{"formula": "rutile RuO2(100) contact to trirutile ZnSb2O6(100)", "xc": "r2SCAN+rVV10 with HSE06 band edges", "remark": "this method failed a lab check: a barrier's change between two metals on one substrate", "Schottky barrier Φ_n [eV]": 0.427, "Schottky barrier Φ_p [eV]": 2.38}
{"formula": "MoSi2(110)/1L-GeS junction", "xc": "r2SCAN+rVV10 with HSE06 band edges", "remark": "the sheet didn't stay whole; this method failed a lab check: a barrier's change between two contacts, against spectra", "Schottky barrier Φ_n [eV]": 0.949, "Schottky barrier Φ_p [eV]": 1.45}
{"formula": "TiSi2(010) (Cmcm) contact to hexagonal CaAgP(10-10)", "xc": "r2SCAN+rVV10 with HSE06 band edges", "remark": "this method failed a lab check: a barrier's change between two metals on one substrate", "Schottky barrier Φ_n [eV]": 0.07, "Schottky barrier Φ_p [eV]": 0.07}
{"formula": "Rh(111) on ZnF2(110) (rutile structure)", "xc": "r2SCAN+rVV10 with HSE06 band edges", "Schottky barrier Φ_n [eV]": 1.94}